DFT results

Task: estimate the r²SCAN+rVV10 result for zircon-type ScVO4.
Answer: unit-cell volume 279.1 Å³, number of atoms in the cell 24 and volume per atom 11.63 Å³

Task: estimate the r²SCAN result for Mg1 Sc5 Zr2 (space group P-1).
Answer: unit-cell volume (Z = 2) 385.3 Å³

Task: estimate the optB88-vdW result for Ga1 Li1 Pt1 (space group P63/mmc).
Answer: unit-cell volume (6 atoms) 89.79 Å³

Q: What does HSE06 give for Er1 Ru2 Sn1 (space group I4/mmm)?
A: The unit-cell volume is 138.8 Å³ and the number of formula units Z is 2.

Task: estimate the r²SCAN result for VGe2 (space group P6222).
Answer: unit-cell volume (9 atoms) 129.7 Å³

Q: What does LAK give for Ag (space group Fm-3m)?
A: The unit-cell volume is 77.45 Å³, the number of atoms in the cell is 4 and the volume per atom is 19.36 Å³.

Q: What does r²SCAN+U+rVV10 give for Tl2VI4Br2 (space group C2/m)?
A: The unit-cell volume (18 atoms) is 608.2 Å³.

Q: What does r²SCAN give for Cs2 Mg1 Sn4 (space group F-43m)?
A: The unit-cell volume (28 atoms) is 1169 Å³ and the volume per atom is 41.75 Å³.

Task: estimate the LDA result for La1 Li3 Sb2 (space group P-3m1).
Answer: unit-cell volume 129.7 Å³, number of atoms in the cell 6 and volume per atom 21.62 Å³

Q: What does PW91 give for marcasite FeS2?
A: The unit-cell volume (6 atoms) is 82.22 Å³.

Q: What does r²SCAN+rVV10 give for La1 Sc1 Te4 Y2 (space group P2/m)?
A: The unit-cell volume (8 atoms) is 234.5 Å³.

Task: estimate the r²SCAN result for ZnAl2B6 (space group P6/mmm).
Answer: unit-cell volume (9 atoms) 77.59 Å³

Q: What does PBEsol give for ZnInAsSe (space group R3m)?
A: The unit-cell volume (hexagonal axes, Z = 3) is 305.2 Å³ and the volume per atom is 25.43 Å³.

Q: What does r²SCAN give for TbNbO4 (space group C2/c)?
A: The unit-cell volume (24 atoms) is 297.8 Å³ and the volume per atom is 12.41 Å³.

Q: What does PBEsol give for Ni1 Sc2 Zn1 (space group Cmmm)?
A: The unit-cell volume is 132.7 Å³ and the number of formula units Z is 2.

Q: What does SCAN give for Cu2 La1 O4 Y1 (space group P-3m1)?
A: The unit-cell volume (8 atoms) is 133.0 Å³.

Task: estimate the r²SCAN+rVV10 result for Ba2ThS6 (space group I41/amd).
Answer: unit-cell volume 945.0 Å³ and number of atoms in the cell 36

Task: estimate the r²SCAN+rVV10 result for Mg4 Mn1 S1 Te4 (space group I-4).
Answer: unit-cell volume 609.4 Å³ and number of atoms in the cell 20

Task: estimate the PBEsol result for AuAlTiSe4 (space group I-4).
Answer: unit-cell volume (14 atoms) 342.2 Å³ and volume per atom 24.44 Å³

Q: What does r²SCAN give for Na2FeScS4 (space group P2/m)?
A: The unit-cell volume (8 atoms) is 154.1 Å³ and the volume per atom is 19.26 Å³.

Task: estimate the LDA result for Cr2Ga2Se5 (space group P-3m1).
Answer: unit-cell volume 187.3 Å³, number of formula units Z 1 and volume per atom 20.82 Å³

Task: estimate the r²SCAN result for Pt5 Ru1 (space group Cmmm).
Answer: unit-cell volume (Z = 2) 180.4 Å³

Task: estimate the r²SCAN+rVV10 result for AgCuZnGeTe4 (space group I-4).
Answer: unit-cell volume (16 atoms) 453.8 Å³ and volume per atom 28.36 Å³

Q: What does r²SCAN+rVV10 give for La1 Ni1 (space group Cmcm)?
A: The unit-cell volume is 178.1 Å³ and the number of atoms in the cell is 8.